DFT results

r²SCAN+rVV10 gives tetragonal LiLaO2 (space group I41/amd, no. 141) a volume of 16 Å³/atom.
hybrid DFT (HSE06) predicts that Rb2Pb2O3 (space group R32) has a computed least direct gap of 2.40 eV, a density of 6.00 g/cm³ and an energy above competing phases of 20 meV/atom.